Calculated properties

formula  symmetry  system  functional  result
orthorhombic Mn2IrCo2PdGa2  Fmm2, orthorhombic  -  PBEsol+DMFT  largest long-lived d-shell local moment in the paramagnetic state 3.766 μ_B; largest equal-time local magnetic moment of any d shell 3.888 μ_B
orthorhombic MoP2  Cmc21, orthorhombic  -1.5% uniaxial deformation along [100]  PBEsol+DMFT  largest long-lived d-shell local moment in the paramagnetic state 0.000 μ_B; largest equal-time local magnetic moment of any d shell 1.702 μ_B; ratio of the quasiparticle effective mass to the band mass 1.080
tetragonal Na2Fe2OS2  I4/mmm, tetragonal  -  PBEsol+DMFT  largest long-lived d-shell local moment in the paramagnetic state 3.556 μ_B; largest equal-time local magnetic moment of any d shell 3.608 μ_B
Sr3Mn2O5  Immm  -  PBEsol+DMFT  largest long-lived d-shell local moment in the paramagnetic state 4.586 μ_B; largest equal-time local magnetic moment of any d shell 4.634 μ_B
ZrCoGa2  Cmcm  -  PBEsol+DMFT  largest long-lived d-shell local moment in the paramagnetic state 0.108 μ_B; largest equal-time local magnetic moment of any d shell 1.410 μ_B; ratio of the quasiparticle effective mass to the band mass 1.218
tetragonal TaMnAl2  P4/mmm, tetragonal  in the unit cell of VMnAl2  PBEsol+DMFT  largest long-lived d-shell local moment in the paramagnetic state 1.985 μ_B; largest equal-time local magnetic moment of any d shell 2.557 μ_B
hexagonal BaPdO3  P63mc, hexagonal  -  PBEsol+DMFT  largest long-lived d-shell local moment in the paramagnetic state 0.000 μ_B; largest equal-time local magnetic moment of any d shell 1.105 μ_B
monoclinic Ta3NbO5  Cm, monoclinic  -  PBEsol+DMFT  largest long-lived d-shell local moment in the paramagnetic state 0.062 μ_B; largest equal-time local magnetic moment of any d shell 1.557 μ_B; ratio of the quasiparticle effective mass to the band mass 1.028
orthorhombic OsFeNi4  Pmmm, orthorhombic  -  PBEsol+DMFT  largest long-lived d-shell local moment in the paramagnetic state 2.393 μ_B; largest equal-time local magnetic moment of any d shell 2.671 μ_B
hexagonal Mn4AuC2As  P-6m2, hexagonal  -  PBEsol+DMFT  largest long-lived d-shell local moment in the paramagnetic state 2.450 μ_B; largest equal-time local magnetic moment of any d shell 2.911 μ_B
2H-MoTe2  P63/mmc  -  PBEsol+DMFT  largest long-lived d-shell local moment in the paramagnetic state 0.000 μ_B; largest equal-time local magnetic moment of any d shell 1.784 μ_B
orthorhombic SrCu2O3  Pmmn, orthorhombic  -  PBEsol+DMFT  largest long-lived d-shell local moment in the paramagnetic state 0.791 μ_B; largest equal-time local magnetic moment of any d shell 0.919 μ_B
monoclinic NiAg2Ir4  Cm, monoclinic  -  PBEsol+DMFT  largest long-lived d-shell local moment in the paramagnetic state 0.152 μ_B; largest equal-time local magnetic moment of any d shell 1.052 μ_B; ratio of the quasiparticle effective mass to the band mass 1.120
Y3Ni2Au  P4/mmm  -  PBEsol+DMFT  largest long-lived d-shell local moment in the paramagnetic state 0.083 μ_B; largest equal-time local magnetic moment of any d shell 1.009 μ_B; ratio of the quasiparticle effective mass to the band mass 1.144
Ta2MnPd9  P4/mmm  -  PBEsol+DMFT  largest long-lived d-shell local moment in the paramagnetic state 4.144 μ_B; largest equal-time local magnetic moment of any d shell 4.205 μ_B
tetragonal CoNiGa2  P4/mmm, tetragonal  -  PBEsol+DMFT  largest long-lived d-shell local moment in the paramagnetic state 0.387 μ_B; largest equal-time local magnetic moment of any d shell 1.402 μ_B; ratio of the quasiparticle effective mass to the band mass 1.565
triclinic Cd2CuP2O8(001) surface  P-1, triclinic  film thickness 19.5 Å  PBEsol+DMFT  largest long-lived d-shell local moment in the paramagnetic state 0.860 μ_B; largest equal-time local magnetic moment of any d shell 0.938 μ_B
tetragonal Ti6IrCo  I4/mmm, tetragonal  strained +6.75% in shear between [110] and [001]  PBEsol+DMFT  largest long-lived d-shell local moment in the paramagnetic state 0.491 μ_B; largest equal-time local magnetic moment of any d shell 1.673 μ_B; ratio of the quasiparticle effective mass to the band mass 1.339
orthorhombic Zr3NbN4  Pmm2, orthorhombic  -  PBEsol+DMFT  largest long-lived d-shell local moment in the paramagnetic state 0.082 μ_B; largest equal-time local magnetic moment of any d shell 1.590 μ_B; ratio of the quasiparticle effective mass to the band mass 1.028
Mn2Hg2SeTe3  Cm  -  PBEsol+DMFT  largest long-lived d-shell local moment in the paramagnetic state 4.407 μ_B; largest equal-time local magnetic moment of any d shell 4.455 μ_B
tetragonal Ta4Rh(110) surface  I4/m, tetragonal  film thickness 5.0 Å  PBEsol+DMFT  largest long-lived d-shell local moment in the paramagnetic state 0.104 μ_B; largest equal-time local magnetic moment of any d shell 1.253 μ_B; ratio of the quasiparticle effective mass to the band mass 1.024
tetragonal ScVNO  P4/mmm, tetragonal  in the unit cell of LuVNO  PBEsol+DMFT  largest long-lived d-shell local moment in the paramagnetic state 2.835 μ_B; largest equal-time local magnetic moment of any d shell 2.940 μ_B
triclinic TaVTi2Se8  P-1, triclinic  in the unit cell of TaVSn2Se8  PBEsol+DMFT  largest long-lived d-shell local moment in the paramagnetic state 2.140 μ_B; largest equal-time local magnetic moment of any d shell 2.507 μ_B
NaMnCl3  R-3  (10-11) surface, 16.2 Å film  PBEsol+DMFT  largest long-lived d-shell local moment in the paramagnetic state 4.881 μ_B; largest equal-time local magnetic moment of any d shell 4.892 μ_B
tetragonal Zr5FeZn4  P4/mmm, tetragonal  -  PBEsol+DMFT  largest long-lived d-shell local moment in the paramagnetic state 0.610 μ_B; largest equal-time local magnetic moment of any d shell 1.798 μ_B; ratio of the quasiparticle effective mass to the band mass 1.356
monoclinic ordered Hf0.5Ti0.5Au  C2/m, monoclinic  +3.6% uniaxial deformation along [100]  PBEsol+DMFT  largest long-lived d-shell local moment in the paramagnetic state 0.895 μ_B; largest equal-time local magnetic moment of any d shell 1.821 μ_B; ratio of the quasiparticle effective mass to the band mass 1.788
cubic Cs2CrBr6  Fm-3m, cubic  +1% uniaxial deformation along [110]  PBEsol+DMFT  largest long-lived d-shell local moment in the paramagnetic state 3.138 μ_B; largest equal-time local magnetic moment of any d shell 3.376 μ_B
tetragonal LaRh2B2O  I4/mmm, tetragonal  strained +1.5% in shear between [110] and [001]  PBEsol+DMFT  largest long-lived d-shell local moment in the paramagnetic state 0.000 μ_B; largest equal-time local magnetic moment of any d shell 1.242 μ_B; ratio of the quasiparticle effective mass to the band mass 1.026
orthorhombic Ag2MnSbSe4  Pmn21, orthorhombic  Bi atom occupying a Se lattice site (Bi(Se)) (site 1 of 3), dopant: Bi, 6.25%  PBEsol+DMFT  largest long-lived d-shell local moment in the paramagnetic state 4.292 μ_B; largest equal-time local magnetic moment of any d shell 4.356 μ_B
tetragonal Mn6C2O  P42/mnm, tetragonal  -  PBEsol+DMFT  largest long-lived d-shell local moment in the paramagnetic state 2.964 μ_B; largest equal-time local magnetic moment of any d shell 3.290 μ_B
rhombohedral IrNi2Si4  R-3m, rhombohedral  -  PBEsol+DMFT  largest long-lived d-shell local moment in the paramagnetic state 0.000 μ_B; largest equal-time local magnetic moment of any d shell 0.974 μ_B; ratio of the quasiparticle effective mass to the band mass 1.051
cubic VPtAl  F-43m, cubic  -  PBEsol+DMFT  largest long-lived d-shell local moment in the paramagnetic state 0.057 μ_B; largest equal-time local magnetic moment of any d shell 1.951 μ_B